Calculated properties

## SnAg<sub>3</sub>Br<sub>2</sub>F<sub>6</sub> (C2/m)
r2SCAN results
net magnetic moment μ: 0.07 μB/atom

## Mn<sub>21</sub>Mo<sub>2</sub>C<sub>6</sub> (Fm-3m)
r2SCAN results
net magnetic moment μ: 0.52 μB/atom

## CoS2 (Pnma)
r2SCAN results
net magnetic moment μ: 0.00 μB/atom
expt.: CoS2 (Pa-3): saturation moment per atom = 0.31 μB

## Li2MgGeO4 (Pmn21)
r2SCAN results
net magnetic moment μ: 0.00 μB/atom

## BaC<sub>2</sub>O<sub>4</sub>·H<sub>2</sub>O (C2/m)
r²SCAN+rVV10 results
net magnetic moment μ: 0.00 μB/atom

## Be<sub>2</sub>MgGd<sub>2</sub>Si<sub>2</sub>O<sub>10</sub> (P2<sub>1</sub>/c)
r2SCAN results
remark: the magnetic order is undecided
net magnetic moment μ: 0.00 μB/atom

## In<sub>2</sub>AgPSe<sub>2</sub> (I-4m2)
r²SCAN+rVV10 results
net magnetic moment μ: 0.00 μB/atom

## Sc8PtAg2 (C2/m)
r2SCAN results
net magnetic moment μ: 0.00 μB/atom

## NbLa<sub>6</sub>O<sub>12</sub> (R-3)
r2SCAN results
net magnetic moment μ: 0.05 μB/atom

## CuSr<sub>2</sub>O<sub>2</sub>Br<sub>2</sub> (I4/mmm)
HSE06+D3 results
remark: in its own antiferromagnetic order
net magnetic moment μ: 0.00 μB/atom

## FeRaCl<sub>4</sub> (I4<sub>1</sub>22)
r²SCAN+U+rVV10 results
net magnetic moment μ: 0.00 μB/atom

## L12 Mn<sub>3</sub>Ge (Pm-3m), +2% biaxial strain in the (001) plane
PBEsol+SOC results
net magnetic moment μ: 1.81 μB/atom
expt.: unstrained Mn3Ge (D0_22, I4/mmm): saturation moment per atom = 0.23 μB (298 K, composition Mn3.4Ge)